DFT-r2SCAN predicts that hexagonal LiMg4Os2H13 (P63/mmc) has an elastic constant (C11) of 141 GPa, an elastic constant (C12) of 34.7 GPa, an elastic constant (C13) of 34.4 GPa, an elastic constant (C33) of 127 GPa and an elastic constant (C44) of 42.2 GPa.

DFT-r2SCAN gives tetragonal CaPd2Zn2 (I4/mmm) a mean Bader charge (Ca) of 1.44 e, a mean Bader charge (Pd) of -0.96 e and a mean Bader charge (Zn) of 0.23 e.